First-principles data

Within DFT (r2SCAN), Ca$_{4}$Ir$_{2}$PdPtZn$_{2}$ (Cm, No. 8) is found to have a cell volume V (Z = 2) of 410.6 Å³.